DFT results

Sc$_{2}$MgAu$_{2}$Zn$_{2}$Al [P-4m2, #115] | r²SCAN | R(450 nm) 43 % | R(550 nm) 46 % | R(633 nm) 56 % | R(650 nm) 58 %
SrEuZrTiO6 [F-43m] | r²SCAN | site-resolved magnetic moment (Eu) 6.78 μB | site-resolved magnetic moment (Ti) 0.06 μB
Ni3Au3Te8 [R-3m] | r2SCAN+rVV10 | formation energy from the elements -0.11 eV/atom
Tl2Se3 [C2/c] | r2SCAN with spin–orbit coupling (remark: The undoped crystal's own electrons and holes change the coefficient by 10 μV/K or more up to 10¹⁸ per cm³ at 600 K and up to 10¹⁹ at 900 K, and the second set's often at heavier doping and lower temperature too. Those values, of which some even have their sign reversed, hang on the gap, and on giving electrons and holes the same relaxation time. r2SCAN usually makes a gap too narrow. HSE06 gives these bands a gap of 0.97 eV) | Seebeck coefficient S (undoped, DOS scattering, 600 K) -611 uV/K | Seebeck coefficient S (undoped, DOS scattering, 900 K) -415 uV/K
Mg$_{2}$ZrTiO$_{6}$ [R3, #146] | GGA-PBEsol | volume per atom 10.8 A^3/atom
HfSnPt$_{2}$Se$_{8}$ [P2/m, #10], +2.4% axial strain along [100] at fixed cross-section | MACE-MPA-0+D3(BJ) (machine-learned potential) | lowest optical phonon frequency at Γ (imaginary shown as negative) -48.72 cm^-1
CrVS$_{3}$ [R-3, #148] | r²SCAN | modulus of rigidity (G) 60.4 GPa | elastic modulus (E) 150 GPa | ν 0.24 | crystal density 3.88 g/cm3 | B 95.6 GPa | universal anisotropy 0.45
manganese selenate (MnSeO$_{4}$) [Pmn2$_{1}$, #31] | r2SCAN+U | formation energy from the elements -1.28 eV/atom
Zr3TlS [Cmcm] | r²SCAN | volume per atom 21.2 A^3/atom
ZnS [P3m1] | r²SCAN | bulk modulus B 78 GPa; vs observed: ZnS (sphalerite, F-43m): bulk modulus 75.2 GPa
ScHfPTe [R3m, #160] | r²SCAN | DOS at the Fermi level 0.13 per eV per atom
PdCu$_{5}$Zn$_{6}$ [Cmmm, #65] | r²SCAN | bare conduction-electron plasma energy E$_{p}$ 8.35 eV | minimum unscreened plasma energy over polarizations 7.91 eV | first (lowest) plasmon energy 12.85 eV | plasmonic FOM (−Re ε/Im ε) at 633 nm 6.9 | solar absorptance at zero transmittance 17 % | light transmittance τ$_{v}$ of a 10 nm layer 61 %